First-principles data

| Crystal | Symmetry | Case | Functional | Result | observed |
|---|---|---|---|---|---|
| La2Pt3AuGa4 | #115 | - | r2SCAN | energy above the hull (EAH) 9 meV atom⁻¹; cohesive energy 4.96 eV/atom; density of states at the Fermi level 0.60 per eV per atom; band value of the electronic specific heat coefficient 14.0 mJ/(mol K²); density 11.18 g cm⁻³; ΔH_f (incl. SOC) -0.989 eV/atom | - |
| Sc2WC3 | Pbam | - | r2SCAN | energy above the hull (EAH) 92 meV atom⁻¹; cohesive energy 6.94 eV/atom; density of states at the Fermi level 0.34 per eV per atom; band value of the electronic specific heat coefficient 4.86 mJ/(mol K²); density 7.16 g cm⁻³; ΔH_f (incl. SOC) -0.456 eV/atom | - |
| SrAu3Ga4 | P4/mmm | - | r2SCAN | energy above the hull (EAH) 2 meV atom⁻¹; cohesive energy 3.41 eV/atom; density of states at the Fermi level 0.34 per eV per atom; band value of the electronic specific heat coefficient 6.40 mJ/(mol K²); density 9.62 g cm⁻³; ΔH_f (incl. SOC) -0.504 eV/atom | - |
| Nb3Se5 | #1 | - | r2SCAN | energy above the hull (EAH) 20 meV atom⁻¹; cohesive energy 5.01 eV/atom; density of states at the Fermi level 0.07 per eV per atom; band value of the electronic specific heat coefficient 1.28 mJ/(mol K²); density 6.67 g cm⁻³ | - |
| Au3In2Sn | #11 | - | r2SCAN | energy above the hull (EAH) 65 meV atom⁻¹; cohesive energy 3.22 eV/atom; density of states at the Fermi level 0.36 per eV per atom; band value of the electronic specific heat coefficient 5.04 mJ/(mol K²); density 11.47 g cm⁻³; ΔH_f (incl. SOC) -0.170 eV/atom | - |
| Ba4Au9Al13 | #187 | - | r2SCAN | energy above the hull (EAH) 19 meV atom⁻¹; cohesive energy 3.89 eV/atom; density of states at the Fermi level 0.39 per eV per atom; band value of the electronic specific heat coefficient 23.9 mJ/(mol K²); density 8.15 g cm⁻³; ΔH_f (incl. SOC) -0.626 eV/atom | - |
| β-YF3 | - | - | r2SCAN | static bulk modulus B_0 116 GPa; isobaric heat capacity at 300 K 87.6 J/(mol K); specific heat c at T = 300 K 0.599 J/g·K | heat capacity 95.2 J/(mol K) |
| BaSr2S3 | #164 | - | r2SCAN+rVV10 | vibrational entropy at 50 K 22.2 J/(mol K); vibrational entropy at 100 K 73.8 J/(mol K); vibrational entropy at 200 K 157.2 J/(mol K); vibrational entropy at 298 K 212.4 J/(mol K); vibrational entropy at 600 K 314.4 J/(mol K); vibrational entropy at 1000 K 390.0 J/(mol K) | - |
| TiMoCr4 | #216 | - | r2SCAN | energy above the hull (EAH) 205 meV atom⁻¹; cohesive energy 3.88 eV/atom; density of states at the Fermi level 0.96 per eV per atom; band value of the electronic specific heat coefficient 13.62 mJ/(mol K²); density 7.46 g cm⁻³ | - |
| Ni3Te2 | #11 | - | r2SCAN | constant-volume heat capacity at 50 K 43.0 J/(mol K); constant-volume heat capacity at 100 K 87.5 J/(mol K); constant-volume heat capacity at 200 K 113.0 J/(mol K); constant-volume heat capacity at 298 K 119.0 J/(mol K); constant-volume heat capacity at 600 K 123.5 J/(mol K); constant-volume heat capacity at 1000 K 124.0 J/(mol K) | - |
| Ni2SnSb | R-3m | on the lattice of Au2SnSb | PBEsol+DMFT | γ 8.784 mJ/(mol K²) | - |
| BaCa3Pd | #8 | - | r2SCAN | energy above the hull (EAH) 37 meV atom⁻¹; cohesive energy 2.78 eV/atom; density of states at the Fermi level 0.69 per eV per atom; band value of the electronic specific heat coefficient 8.10 mJ/(mol K²); density 3.02 g cm⁻³ | - |
| WRuIr2 | I4/mmm | - | PBEsol+DMFT | γ 6.728 mJ/(mol K²) | - |
| Zr5Co2Ga | #140 | - | r2SCAN | energy above the hull (EAH) 95 meV atom⁻¹; cohesive energy 5.36 eV/atom; density of states at the Fermi level 0.83 per eV per atom; band value of the electronic specific heat coefficient 15.68 mJ/(mol K²); density 7.09 g cm⁻³ | - |
| Y6Al2SiS14 | #143 | - | r2SCAN | constant-volume heat capacity at 50 K 108 J/(mol K); constant-volume heat capacity at 100 K 281 J/(mol K); constant-volume heat capacity at 200 K 451 J/(mol K); constant-volume heat capacity at 298 K 508 J/(mol K); constant-volume heat capacity at 600 K 557 J/(mol K); constant-volume heat capacity at 1000 K 568 J/(mol K) | - |
| ordered Mg0.5Zn0.5S | #31 | - | r2SCAN | vibrational entropy at 50 K 4.8 J/(mol K); vibrational entropy at 100 K 16.2 J/(mol K); vibrational entropy at 200 K 38.0 J/(mol K); vibrational entropy at 298 K 54.8 J/(mol K); vibrational entropy at 600 K 87.4 J/(mol K); vibrational entropy at 1000 K 112.4 J/(mol K) | - |
| YAu3Zn3 | R-3 | - | r2SCAN | energy above the hull (EAH) 74 meV atom⁻¹; cohesive energy 3.13 eV/atom; density of states at the Fermi level 0.27 per eV per atom; band value of the electronic specific heat coefficient 4.41 mJ/(mol K²); density 11.23 g cm⁻³; ΔH_f (incl. SOC) -0.463 eV/atom | - |
| Sr7Mg4Cd13As16 | #164 | element: Cd | a learned potential, harmonic, at constant volume, without any electrons' part, on a structure that the potential relaxed and DFT didn't | constant-volume heat capacity C_V at 298 K (MLIP, harmonic approximation) 956 J/(mol K) | - |
| AgNiF3 | #62 | - | r2SCAN+U | vibrational entropy at 50 K 16.5 J/(mol K); vibrational entropy at 100 K 48.5 J/(mol K); vibrational entropy at 200 K 105.0 J/(mol K); vibrational entropy at 298 K 147.0 J/(mol K); vibrational entropy at 600 K 228.5 J/(mol K); vibrational entropy at 1000 K 291.0 J/(mol K) | - |
| Pt5Zn | Cmmm | - | r2SCAN | energy above the hull (EAH) 0.0 meV atom⁻¹; cohesive energy 5.25 eV/atom; density of states at the Fermi level 0.78 per eV per atom; band value of the electronic specific heat coefficient 11.04 mJ/(mol K²); density 19.28 g cm⁻³; ΔH_f (incl. SOC) -0.246 eV/atom | - |
| LaPd6Sn4 | #187 | - | r2SCAN | energy above the hull (EAH) 15 meV atom⁻¹; cohesive energy 4.44 eV/atom; density of states at the Fermi level 0.52 per eV per atom; band value of the electronic specific heat coefficient 13.4 mJ/(mol K²); density 9.68 g cm⁻³; ΔH_f (incl. SOC) -0.660 eV/atom | - |
| Th2Rh6B | #225 | - | r2SCAN | energy above the hull (EAH) 0.0 meV atom⁻¹; cohesive energy 6.56 eV/atom; density of states at the Fermi level 0.74 per eV per atom; band value of the electronic specific heat coefficient 15.66 mJ/(mol K²); density 12.51 g cm⁻³; ΔH_f (incl. SOC) -0.930 eV/atom | - |
| Y3MgGa | #63 | - | r2SCAN | energy above the hull (EAH) 64 meV atom⁻¹; cohesive energy 3.69 eV/atom; density of states at the Fermi level 0.57 per eV per atom; band value of the electronic specific heat coefficient 6.75 mJ/(mol K²); density 4.52 g cm⁻³ | - |
| BaSrNiGe | #160 | - | r2SCAN+rVV10 | energy above the hull (EAH) 116 meV atom⁻¹; cohesive energy 3.68 eV/atom; density of states at the Fermi level 0.74 per eV per atom; band value of the electronic specific heat coefficient 7.00 mJ/(mol K²); density 4.47 g cm⁻³ | - |
| LaZnAsN | #160 | - | r2SCAN | energy above the hull (EAH) 81 meV atom⁻¹; cohesive energy 4.14 eV/atom; density of states at the Fermi level 0.80 per eV per atom; band value of the electronic specific heat coefficient 7.56 mJ/(mol K²); density 5.86 g cm⁻³ | - |
| Zr2GeAs | #166 | - | r2SCAN | energy above the hull (EAH) 22 meV atom⁻¹; cohesive energy 5.61 eV/atom; density of states at the Fermi level 0.42 per eV per atom; band value of the electronic specific heat coefficient 4.00 mJ/(mol K²); density 6.71 g cm⁻³ | - |
| MoPt2Al4 | #166 | at the lattice parameters of CrPt2Al4 | PBEsol+DMFT | γ 13.062 mJ/(mol K²) | - |
| Ag3ThI2Br6 | #12 | - | r2SCAN+rVV10 | energy above the hull (EAH) 58 meV atom⁻¹; cohesive energy 3.26 eV/atom; density of states at the Fermi level 0.59 per eV per atom; band value of the electronic specific heat coefficient 16.7 mJ/(mol K²); density 5.71 g cm⁻³; ΔH_f (incl. SOC) -0.953 eV/atom | - |
| LaY6Se8 | #225 | - | r2SCAN+rVV10 | energy above the hull (EAH) 38 meV atom⁻¹; cohesive energy 5.59 eV/atom; density of states at the Fermi level 0.34 per eV per atom; band value of the electronic specific heat coefficient 11.9 mJ/(mol K²); density 5.71 g cm⁻³ | - |
| SrMn7N10 | #7 | - | r2SCAN | energy above the hull (EAH) 276 meV atom⁻¹; cohesive energy 4.32 eV/atom; density of states at the Fermi level 0.17 per eV per atom; band value of the electronic specific heat coefficient 7.2 mJ/(mol K²); density 4.20 g cm⁻³ | - |
| NbRh | #51 | - | r2SCAN | energy above the hull (EAH) 25 meV atom⁻¹; cohesive energy 6.36 eV/atom; density of states at the Fermi level 0.93 per eV per atom; band value of the electronic specific heat coefficient 4.40 mJ/(mol K²); density 10.34 g cm⁻³ | - |
| Nb2Co3Si Laves phase | - | - | r2SCAN | energy above the hull (EAH) 32 meV atom⁻¹; cohesive energy 5.64 eV/atom; density of states at the Fermi level 0.97 per eV per atom; band value of the electronic specific heat coefficient 13.74 mJ/(mol K²); density 8.58 g cm⁻³ | - |